## zinc-blende GaAs [No. 216], tungsten interstitial defect, at the chemical potential limit most favorable to the defect
r2SCAN with HSE06 band edges results
defect formation enthalpy with the Fermi energy at midgap: 5.00 eV

## triclinic C$_7$H$_{14}$N$_2$O$_4$ [No. 2], hydrogen vacancy defect, 2i site at (-0.01, 0.18, 0.97), in equilibrium with the host's decomposition products
r2SCAN+rVV10 with HSE06 band edges results
defect formation enthalpy with the Fermi energy at midgap: 2.08 eV

## trigonal CaMg$_2$Bi$_2$ [No. 164], magnesium-site aluminum, at the chemical potential limit most favorable to the defect
r2SCAN+rVV10 with HSE06 band edges results
defect formation enthalpy with the Fermi energy at midgap: 0.62 eV

## RhSbS3 [Pnma], S vacancy, site 4c at 0.17 0.25 0.49, in the growth that favours it most
r2SCAN with HSE06 band edges results
defect formation enthalpy with the Fermi energy at midgap: 1.64 eV

## hexagonal Te$_2$Se [No. 186], selenium-site sulfur, at the chemical potential limit most favorable to the defect
r2SCAN+rVV10 with HSE06 band edges results
defect formation enthalpy with the Fermi energy at midgap: 0.12 eV

## β-BeO, lithium interstitial defect, at the chemical potential limit most favorable to the defect
r2SCAN with HSE06 band edges results
defect formation enthalpy with the Fermi energy at midgap: 1.44 eV

## CdInPSe [R3m], C on P's site, in the growth that favours it most
r2SCAN+rVV10 with HSE06 band edges results
defect formation enthalpy with the Fermi energy at midgap: 2.82 eV

## monoclinic Mg$_2$Cd$_2$TeSe$_3$ [No. 5], selenium vacancy defect, 4c site (0.25, 0.24, 0.26), most favorable growth conditions for this defect
r2SCAN+rVV10 with HSE06 band edges results
remark: further charges may be stable
defect formation enthalpy with the Fermi energy at midgap: 1.94 eV

## tetragonal Ga$_2$GeSe [No. 122], antisite germanium on the selenium sublattice, at the chemical potential limit most favorable to the defect
r2SCAN with HSE06 band edges results
remark: further charges may be stable
defect formation enthalpy with the Fermi energy at midgap: 0.88 eV

## cubic RuSe$_2$, selenium-site antimony, at the chemical potential limit most favorable to the defect
r2SCAN with HSE06 band edges results
defect formation enthalpy with the Fermi energy at midgap: 1.42 eV

## monoclinic Sr$_2$DyNbO$_6$ [No. 14], dysprosium vacancy defect, at the chemical potential limit most favorable to the defect
r2SCAN with HSE06 band edges results
defect formation enthalpy with the Fermi energy at midgap: 1.57 eV

## cubic ordered Mg$_{0.75}$Cd$_{0.25}$Te [No. 215], tellurium self-interstitial, at the chemical potential limit most favorable to the defect
r2SCAN+rVV10 with HSE06 band edges results
defect formation enthalpy with the Fermi energy at midgap: 1.77 eV

## LaTa3O9 [Pnma], interstitial Ta, in the growth that favours it most
r2SCAN with HSE06 band edges results
remark: further charges may be stable
defect formation enthalpy with the Fermi energy at midgap: -4.02 eV

## SrAu2S2 [I41/amd], Sr on Au's site, in the growth that favours it most
r2SCAN+rVV10 with HSE06 band edges results
defect formation enthalpy with the Fermi energy at midgap: 1.54 eV

## Sr2CuGaO3S [P4/nmm], N on S's site, in the growth that favours it most
r2SCAN with HSE06 band edges results
defect formation enthalpy with the Fermi energy at midgap: 3.27 eV

## orthorhombic BaAl$_4$S$_7$ [No. 31], aluminum self-interstitial, at the chemical potential limit most favorable to the defect
r2SCAN with HSE06 band edges results
remark: further charges may be stable
defect formation enthalpy with the Fermi energy at midgap: 1.51 eV

## monoclinic ordered Mg$_{0.25}$Zn$_{0.75}$O [No. 8], magnesium-site lithium, at the chemical potential limit most favorable to the defect
r2SCAN with HSE06 band edges results
remark: further charges may be stable
defect formation enthalpy with the Fermi energy at midgap: 0.66 eV

## monoclinic BaMg$_3$TiN$_4$ [No. 8], magnesium-site aluminum, 2a site, fractional coordinates 0.65, 0, 0.83, growth limit where the defect forms most readily
r2SCAN with HSE06 band edges results
remark: further charges may be stable
defect formation enthalpy with the Fermi energy at midgap: -0.32 eV

## NASICON-type RbSn$_2$(PO$_4$)$_3$, rubidium-site barium, 3a site, fractional coordinates 0, 0, 0, growth limit where the defect forms most readily
r2SCAN with HSE06 band edges results
defect formation enthalpy with the Fermi energy at midgap: -0.75 eV

## orthorhombic Th$_2$O(PO$_4$)$_2$ [No. 64], oxygen-site fluorine, 4a site, fractional coordinates 0, 0, 0, growth limit where the defect forms most readily
r2SCAN with HSE06 band edges results
remark: further charges may be stable
defect formation enthalpy with the Fermi energy at midgap: -0.18 eV

## monoclinic CaInF$_5$ [No. 15], calcium-site lithium, at the chemical potential limit most favorable to the defect
r2SCAN with HSE06 band edges results
remark: further charges may be stable
defect formation enthalpy with the Fermi energy at midgap: 0.19 eV

## HfZrO4 [P-4m2], O vacancy, site 2g at 0 0.5 0.2, in the growth that favours it most
r2SCAN with HSE06 band edges results
remark: further charges may be stable
defect formation enthalpy with the Fermi energy at midgap: -2.17 eV

## monoclinic InSe [No. 12], indium vacancy defect, at the chemical potential limit most favorable to the defect
r2SCAN+rVV10 with HSE06 band edges results
remark: further charges may be stable
defect formation enthalpy with the Fermi energy at midgap: 2.36 eV

## monoclinic Cu$_2$Al$_2$SeS$_3$ [No. 5], aluminum-site magnesium, at the chemical potential limit most favorable to the defect
r2SCAN with HSE06 band edges results
defect formation enthalpy with the Fermi energy at midgap: 0.02 eV